| formula | symmetry | case | method | RPBE molecular adsorption energy of N2 [eV] |
|---|---|---|---|---|
| Co3InN | Pm-3m | (100) surface | RPBE | -0.39 |
| TaP | I41md | (001) surface | RPBE | -1.53 |